Calculated properties

CrSeBr (space group Pmmn, No. 59)
functional: r²SCAN+rVV10
formation energy per atom: -0.94 eV per atom

non-crystalline tungsten-oxygen (25 at.% W and 75 at.% O), oxygen vacancy, mean over sites
functional: hybrid DFT (HSE06)
remark: this method failed its lab check; a learned potential made the glass; only 1 of 6 sites gave a value
Hubbard correlation energy U_eff of the center with charge -1: 0.64 eV